DFT results

ZnNbF6 (Cmmm) | r2SCAN | unit cell volume 422.4 Å³ | number of atoms in the cell 32 | volume per atom 13.20 Å³